{"formula": "β-BaZrF6", "xc": "r2SCAN", "rate of change of the top mode's frequency with pressure [cm-1/GPa]": 5.0, "Grüneisen parameter of the highest-frequency mode": 0.55, "modulus of volume elasticity [GPa]": 60}
{"formula": "Ca2NiAtO6", "sg": "P2_1/c, no. 14", "xc": "r2SCAN+U", "computed band gap [eV]": 0.00}
{"formula": "Li2Ca4Si4O13", "sg": "P-1, no. 2", "xc": "r2SCAN", "computed band gap [eV]": 5.21}
{"formula": "Be3V2O8(21-31) surface", "sg": "R3, no. 146", "xc": "r2SCAN", "remark": "may be polar", "surface energy γ [J m⁻²]": 0.96}
{"formula": "Mg2NbN3", "sg": "C2/c, no. 15", "xc": "mTASK", "computed band gap [eV]": 2.10}
{"formula": "Na in Ta at 500 K", "xc": "r2SCAN", "grain boundary segregation free energy [eV]": -1.061, "segregation energy at the most favourable site [eV]": -1.031, "volume increase per atom of solute in solid solution [Å³]": 3.050}
{"formula": "ordered Sn0.5Ge0.25Si0.25", "sg": "P-4m2, no. 115", "xc": "HSE06", "computed band gap [eV]": 0.58}
{"formula": "Al5Ge", "sg": "Cmmm, no. 65", "case": "neutral interstitial B atom, simulation box of 36 atoms", "xc": "r2SCAN", "maximum displacement of a host atom from its unrelaxed position [Å]": 0.165}
{"formula": "Bi2Sn2Te5", "sg": "P-3m1, no. 164", "xc": "r2SCAN+rVV10", "Pugh's ratio B/G": 1.66, "longitudinal sound velocity [km s⁻¹]": 2.79, "shear sound velocity [km s⁻¹]": 1.61, "mean sound velocity vm [km s⁻¹]": 1.79, "ΘD [K]": 164, "κ_min [W/m-K]": 0.32}
{"formula": "Y2Rh3IrGe4", "sg": "P-4m2, no. 115", "xc": "r2SCAN", "reflectance at 450 nm [%]": 44, "reflectance at 550 nm [%]": 47, "reflectance at 633 nm [%]": 52, "reflectance at 650 nm [%]": 53}
{"formula": "FeV(P2O7)2", "sg": "P1, no. 1", "xc": "r2SCAN+U", "elastic tensor component C44 [GPa]": 65.3, "elastic tensor component C55 [GPa]": 59.0, "elastic tensor component C66 [GPa]": 33.0, "elastic tensor component C14 [GPa]": -3.2, "elastic tensor component C15 [GPa]": 2.7, "elastic tensor component C16 [GPa]": 23.0}
{"formula": "Bi (01-12)/β-MoTe2 (001) interface", "xc": "r2SCAN+rVV10", "interfacial work of separation [J m⁻²]": 0.43, "minimum distance across the interface d_min [Å]": 3.48, "work function difference (film minus the substrate) [eV]": -0.66}
{"formula": "YPt2GeSi", "sg": "P4/nmm, no. 129", "xc": "r2SCAN", "Fermi-level DOS projected onto Y 4d orbitals (per eV per Y atom)": 0.71, "Fermi-level DOS projected onto Pt 5d orbitals (per eV per Pt atom)": 0.35, "Fermi-level DOS projected onto Ge 4s orbitals (per eV per Ge atom)": 0.11, "Fermi-level DOS projected onto Ge 4p orbitals (per eV per Ge atom)": 0.26, "Fermi-level DOS projected onto Si 3p orbitals (per eV per Si atom)": 0.45}
{"formula": "In2Se3", "sg": "Cm, no. 8", "case": "carriers: both", "xc": "HSE06 with spin-orbit coupling where it matters, averaged at 300 K, over all directions", "average hole effective mass (HSE06) [m₀]": 1.09}
{"formula": "Zr2Co", "sg": "Pnma", "xc": "r2SCAN", "mean imaginary part of the interband dielectric function from 800 to 2500 nm": 34}
{"formula": "V3PdCu", "sg": "I4mm, no. 107", "case": "neutral Cu vacancy, relative to the pure elements, supercell of 25 atoms", "xc": "PET-MAD-S 1.6 (machine-learned potential)", "formation enthalpy [eV]": 1.16}
{"formula": "MgZrIrIn(110) surface", "sg": "F-43m, no. 216", "case": "d_slab = 6.9 Å", "xc": "HSE12s", "computed band gap [eV]": 0.00}
{"formula": "scheelite-type ThGeO4", "xc": "r2SCAN", "Ge 4p orbital occupancy per atom": 0.9, "mean energy of the filled germanium 4p states measured from the valence band edge [eV]": -3.77, "O 2p orbital occupancy per atom": 4.9, "mean energy of the filled oxygen 2p states measured from the valence band edge [eV]": -1.95}
{"formula": "Sc2Mg2Au3", "sg": "R-3m, no. 166", "xc": "r2SCAN", "N(EF) [per eV per atom]": 0.58}
{"formula": "Ba2Mg3GaSn4", "sg": "P-4m2, no. 115", "xc": "r2SCAN", "Ga quadrupolar coupling constant CQ (absolute value) [MHz]": 12.7, "highest NQR transition frequency for Ga [MHz]": 6.36}
{"formula": "Ba2LaSnSe5", "sg": "Cmc2_1, no. 36", "xc": "r2SCAN+rVV10", "N(EF) [per eV per atom]": 0.064}
{"formula": "amorphous Ca7Zr3 alloy", "xc": "r2SCAN", "remark": "a learned potential made the glass; the alloy has partly unmixed; this method failed its lab check", "κ_total(100 K) [W/m-K]": 2.44, "κ_total(150 K) [W/m-K]": 3.51, "κ_total(200 K) [W/m-K]": 4.55, "κ_total(250 K) [W/m-K]": 5.57, "κ_total(400 K) [W/m-K]": 8.56, "κ_total(500 K) [W/m-K]": 10.5}
{"formula": "Cs3OsO5", "sg": "Cmcm", "xc": "r2SCAN", "conduction-band density-of-states effective mass [m₀]": 2.8, "effective density of states in the conduction band at 300 K [cm^-3]": 1.2e+20, "energy separation to the next conduction band of the same spin [eV]": 0.26, "effective mass (holes) [m₀]": 20, "hole DOS effective mass [m₀]": 12, "Nv at 300 K [cm^-3]": 1e+21}
{"formula": "Ti2V2Ru", "sg": "R-3m, no. 166", "xc": "MACE-MPA-0 (machine-learned potential)", "atomic volume [Å3/atom]": 14.7}
{"formula": "SrIn", "sg": "Pm-3m, no. 221", "xc": "r2SCAN", "compression modulus [GPa]": 30}
{"formula": "La2O3", "sg": "P-3m1, no. 164", "case": "Sc–vacancy pair moving on the La sublattice, hexagonal, charge state -3", "xc": "r2SCAN", "E_mig within the (0 0 1) plane [eV]": 1.73, "highest saddle-point energy for solute jumps [eV]": 1.64, "upper limit of the migration energy for three-dimensional diffusion [eV]": 1.88}
{"formula": "ordered W0.5Mo0.5Rh", "sg": "I4/mmm, no. 139", "case": "neutral Mo-on-W antisite defect, relative to the pure elements, supercell of 32 atoms", "xc": "HSE06", "remark": "doubtful: it includes the strain energy of another functional's geometry", "formation enthalpy [eV]": 0.03}
{"formula": "Cs2AgPuI6", "sg": "C2/m, no. 12", "xc": "r2SCAN+U", "Cs 5p orbital occupancy per atom": 6.0, "mean energy of the filled cesium 5p states measured from the valence band edge [eV]": -8.06, "Ag 4d orbital occupancy per atom": 9.9, "mean energy of the filled silver 4d states measured from the valence band edge [eV]": -2.77, "Pu 6d orbital occupancy per atom": 2.1, "Pu 5f orbital occupancy per atom": 5.3}
{"formula": "CaMgPd2In4", "sg": "Amm2, no. 38", "xc": "r2SCAN", "Mg quadrupolar coupling constant CQ (absolute value) [MHz]": 6.89, "highest NQR transition frequency for Mg [MHz]": 1.83}
{"formula": "CH7P7O4", "sg": "Pc", "case": "-1% biaxial strain in the (100) plane", "xc": "r2SCAN+D3(BJ)-ATM", "CBM effective mass [m₀]": 2.60}
{"formula": "Ca4YScS6", "sg": "C2/m, no. 12", "xc": "LDA", "computed band gap [eV]": 0.00}
{"formula": "BaCF", "sg": "C2/m, no. 12", "xc": "PBEsol", "computed band gap [eV]": 3.28}